DFT results

At the GGA-PBEsol level, Pd3Co [P63/mmc] (-0.75% biaxial strain in the (0001) plane) shows a cell parameter a of 5.342 Å, a unit-cell parameter c of 4.408 Å, a ρ of 11.53 g/cm^3, a mean NN distance of 2.639 Å, a d_min(Pd–first shell) of 2.628 Å and a maximum first-shell Pd–neighbour separation r_max of 2.714 Å. At the r²SCAN level, Mo substituting for Ta (site 1 of 2) in Ta₂LuYO₈ [C2] (1 of 4 replaced) shows a cell parameter a of 6.956 Å, a lattice parameter b of 10.92 Å, a unit-cell parameter c of 5.048 Å, an avg. dopant–NN distance (4 neighbors) of 1.879 Å and a change in average atomic volume of -0.162 %. At the r²SCAN level, AlGa₅MgN₂P₅ [P1] (dopants on mutually distant sites) shows a cell parameter a of 6.341 Å, a lattice parameter b of 7.194 Å, a unit-cell parameter c of 11.88 Å and a shortest Mg–Mg distance of 5.416 Å. At the r²SCAN level, Cd substituting for Ti in Ti₄O₅ [I4/m] (dopant: Cd, 6.25%) shows a cell parameter a of 6.690 Å, a unit-cell parameter c of 4.133 Å, an avg. dopant–NN distance (6 neighbors) of 2.213 Å and a change in average atomic volume of 2.586 %. At the r²SCAN level, Ag₂AcBS₄ [I222] shows a cell parameter a of 6.584 Å, a lattice parameter b of 6.594 Å, a unit-cell parameter c of 7.430 Å, a ρ of 5.990 g/cm^3, a mean NN distance of 2.232 Å and a d_min(Ag–first shell) of 2.535 Å. At the r²SCAN level, Zn substituting for Cu in Sc2CuSi3 [Fmmm] (1 in 6) shows a cell parameter a of 7.462 Å, a lattice parameter b of 7.826 Å, a unit-cell parameter c of 13.55 Å, an avg. dopant–NN distance (3 neighbors) of 2.268 Å and a change in average atomic volume of 0.352 %. At the r²SCAN level, Cu₄MgCa₂Si₃ [P4̄m2] shows a cell parameter a of 4.082 Å and a unit-cell parameter c of 10.09 Å. According to r2SCAN+rVV10, Bi substituting for Pb in PbZnSe2 [P63mc] (1 in 8) has a cell parameter a of 4.025 Å, a unit-cell parameter c of 15.29 Å, an avg. dopant–NN distance (3 neighbors) of 2.748 Å and a change in average atomic volume of -0.520 %. According to r²SCAN, NiMg₁₁Sr [C2/m] has a cell parameter a of 5.691 Å, a lattice parameter b of 14.43 Å and a unit-cell parameter c of 7.766 Å. At the GGA-PBEsol level, NiLaO₄ [P1̄] (-2% [001] uniaxial strain) shows a cell parameter a of 3.938 Å, a lattice parameter b of 3.944 Å, a unit-cell parameter c of 5.709 Å, a ρ of 5.701 g/cm^3, a mean NN distance of 1.774 Å and a d_min(La–first shell) of 2.417 Å. According to optB88-vdW, graphite (C) [P63/mmc] has a cell parameter a of 2.466 Å and a unit-cell parameter c of 6.708 Å. As measured, C (P63/mmc) has a = 2.461, c = 6.707 Å (graphite α, hexagonal, 293 K). At the HSE06+D3 level, sphalerite-type CdSe shows a cell parameter a of 6.052 Å. As measured, it has a = 6.052 Å (cubic).